{"compound": "tetragonal SrTe3O8", "space_group": "P42/m, #84", "system": "chlorine atom occupying an oxygen lattice site, Wyckoff position 8k (0.19, 0.59, 0.19)", "method": "DFT-HSE06", "(+/−) thermodynamic transition level above the valence band edge [eV]": 2.55, "(+/−) thermodynamic transition level below the conduction band edge [eV]": 1.18}
{"compound": "Cs2AgBr", "space_group": "R3m", "method": "DFT-HSE06", "mass density [g/cm³]": 3.479, "nearest-neighbor distance averaged over all atoms [angstrom]": 3.737, "unit-cell parameter a [angstrom]": 5.212, "c-axis lattice parameter [angstrom]": 27.60, "average nearest-neighbor distance at the 6-coordinate Br site [angstrom]": 3.689}
{"compound": "monoclinic intermetallic Ca3In2Ga2", "space_group": "C2/m, #12", "method": "DFT-r2SCAN", "ρλ product along the least favorable axis [×10⁻¹⁶ Ω m²]": 82.0}
{"compound": "tetragonal silver bismuth oxide (Ag3BiO3)", "space_group": "I41, #80", "method": "DFT-r2SCAN", "C11 [GPa]": 81.4, "C12 [GPa]": 52.0, "C13 [GPa]": 53.3, "C33 [GPa]": 90.6, "C44 [GPa]": 21.3, "C66 [GPa]": 19.6}
{"compound": "monoclinic ordered Rb0.5K0.5TlCl2", "space_group": "P2/m, #10", "system": "neutral antisite potassium on the rubidium sublattice, supercell size: 32 atoms, reference: pure elements", "method": "DFT-PBEsol", "ΔEf [eV]": -0.03}
{"compound": "tetragonal intermetallic Ti4CoPd3", "space_group": "P4/mmm, #123", "method": "DFT-r2SCAN", "reflectivity (450 nm) [%]": 46, "reflectivity (550 nm) [%]": 45, "reflectivity (633 nm) [%]": 53, "reflectivity (650 nm) [%]": 54}
{"compound": "orthorhombic Sr(N3)2", "space_group": "Fddd, #70", "method": "DFT-r2SCAN", "V/N [Å3/atom]": 14.9}
{"compound": "aragonite-type PbCO3", "system": "nitrogen atom occupying an oxygen lattice site, Wyckoff 4c, x = 0.1, y = 0.25, z = 0.59", "method": "r2SCAN with HSE06 band edges", "(+/0) thermodynamic transition level above the valence band edge [eV]": 0.70, "(+/0) thermodynamic transition level below the conduction band edge [eV]": 3.92, "(0/−) thermodynamic transition level above the valence band edge [eV]": 1.80, "(0/−) thermodynamic transition level below the conduction band edge [eV]": 2.83}
{"compound": "Ti8C3N2", "space_group": "R-3m", "system": "double counting: fixed, bands: r2scan, kelvin: 600", "method": "r2SCAN+DMFT at 600 K with a fixed double counting, paramagnetic", "paramagnetic DMFT band gap [eV]": 0.0, "DMFT quasiparticle mass enhancement m*/mb": 1.13, "electronic specific heat coefficient γ per formula unit from dynamical mean-field theory [mJ/(mol K²)]": 15.6, "largest long-lived local moment of the paramagnet along a single axis from dynamical mean-field theory [Bohr magnetons]": 0.10, "largest unscreened (instantaneous) local moment along one axis within DMFT [Bohr magnetons]": 1.55}
{"compound": "orthorhombic lead copper oxide (PbCu2O3)", "space_group": "Pmmn, #59", "method": "PBEsol+DMFT", "calculated bandgap [eV]": 1.31}
{"compound": "monoclinic lanthanum vanadium oxide (LaVO3)", "space_group": "P21/c, #14", "method": "PBEsol+U", "remark": "without LO-TO splitting", "maximum zone-center phonon frequency (no LO-TO splitting) [cm^-1]": 670}
{"compound": "Cs2Li2TiTe4", "space_group": "C222", "method": "r2SCAN+rVV10", "energy above the ground-state hull [meV/atom]": 0.0, "E_coh [eV/atom]": 3.38, "mass density [g/cm³]": 4.31, "DFT+SOC formation energy [eV/atom]": -1.187}
{"compound": "cubic Ga2Si2O7", "space_group": "Fd-3m, #227", "method": "DFT-r2SCAN", "lowest zone-centre optic mode frequency (negative when imaginary) [cm^-1]": -123.0}
{"compound": "LiCoO2 (10-14) [R-3m] on top of MoSe2 (0001) [P63/mmc], coincidence cell 2", "method": "r2SCAN+rVV10", "interface separation energy [J/m2]": 0.555, "shortest interatomic distance across the interface [angstrom]": 2.67, "interface dipole [eV]": 0.0795}
{"compound": "Fd-3m TiW(100) [bcc (100)] on P42/mnm SnO2(100)", "method": "r2SCAN+rVV10", "shortest interatomic distance across the interface [angstrom]": 1.89, "interface dipole [eV]": -1.91}
{"compound": "tetragonal intermetallic MgAu2Zn2", "space_group": "I4/mmm, #139", "method": "DFT-r2SCAN", "density of electronic states at εF [per eV per atom]": 0.28}
{"compound": "monoclinic copper oxide (Cu5O4)", "space_group": "C2/m, #12", "method": "r2SCAN+U", "shear elastic modulus [GPa]": 32, "elastic modulus (E) [GPa]": 89}
{"compound": "tetragonal potassium thallium vanadium selenide (K2TlVSe4)", "space_group": "I-42m, #121", "method": "r2SCAN + spin-orbit coupling", "SOC-induced split-off energy of the valence band [eV]": 0.17, "SOC-induced valence-band spin splitting [meV]": 0.00, "coefficient α of the SOC-induced valence-band spin splitting [eV Å]": 0.06, "conduction-band spin splitting Δc [meV]": 0.00}
{"compound": "orthorhombic barium lanthanum nickel oxide (BaLa2NiO5)", "space_group": "Immm, #71", "method": "r2SCAN+U", "B/G ratio": 2.26, "speed of sound (longitudinal) [km s⁻¹]": 5.41, "shear wave velocity [km s⁻¹]": 2.85, "average sound speed v_avg [km s⁻¹]": 3.19, "characteristic Debye temperature Θ [K]": 381, "minimal lattice thermal conductivity (k_min) [W/(m K)]": 1.0}
{"compound": "monoclinic HfO2", "space_group": "P21/c, #14", "system": "aluminum–strontium defect pair (Al(Hf)–Sr(Hf))", "method": "DFT-HSE06", "spin magnetic moment in the -3 charge state [Bohr magnetons]": 0}
{"compound": "monoclinic AlNb(PO4)2(SO4)", "space_group": "Cc, #9", "method": "DFT-r2SCAN", "V/N [Å3/atom]": 13.3}
{"compound": "orthorhombic intermetallic Ca2ZnSn", "space_group": "Amm2, #38", "method": "DFT-r2SCAN", "perceptual lightness L*": 70, "CIELAB a*": 6, "yellowness (b*)": 0.00, "C*": 6}
{"compound": "TiSe2 (0001) [P-3m1] on top of GeS (100) [Pnma]", "method": "r2SCAN+rVV10", "shortest interatomic distance across the interface [angstrom]": 3.30, "interface dipole [eV]": 0.470}
{"compound": "tetragonal ordered MgTe0.2Se0.8", "space_group": "I-4m2, #119", "system": "at T = 300 K", "method": "r2SCAN+rVV10", "a-axis κph within one 100 nm crystallite [W/(m K)]": 7.6, "lattice thermal conductivity along the b axis within a single 100 nm grain [W/(m K)]": 7.6, "c-axis lattice thermal conductivity of a single 100 nm grain [W/(m K)]": 3.3}